Computed values

compound & space group & method & result \\
\hline
KTlSe3 & Cmc21 & r²SCAN+rVV10 & enthalpy of formation -0.62 eV atom⁻¹ \\
O$_4$Se$_3$Y$_4$ & No. 38 & HSE & computed minimum vertical gap between the valence and conduction bands 2.01 eV; bandgap calculated with spin–orbit coupling (SOC) 2.01 eV \\